Simulation summary

MACE-MPA-0+D3(BJ) (machine-learned potential) predicts that Ba4Sr3MgGe4 (space group Pm) has a unit-cell volume (Z = 1) of 397.8 Å³. HSEsol predicts that stannite Cu2GeHgTe4 has a unit-cell volume (Z = 2) of 444.2 Å³ and a volume per atom of 27.76 Å³.